Calculated properties

Ba₂Au₃Sn₆ (P6̄2m) by DFT (r2SCAN) → volume-normalised absorption cross-section of a small spherical particle in water over 400–700 nm 13 μm²/μm³, volume-normalised absorption cross-section of a small spherical particle in water over 700–1350 nm 4.4 μm²/μm³
ErCo₃Ga₂ (P6/mmm) by DFT (r2SCAN) (remark: 4f moments left out) → max. atomic moment 1.85 μB, saturation magnetization 0.00 T, modulus of the electron spin polarization P(EF) 0.00 %, ferromagnetic stabilization energy relative to the lowest competing magnetic order -14 meV per magnetic atom
K₂NaScCl₆ (P2₁/c) by hybrid DFT (HSE06) → calculated band gap Eg 5.8 eV
RuSi₂(101) slab (Cmce) by DFT (r2SCAN) → γ_surf 1.7 J/m²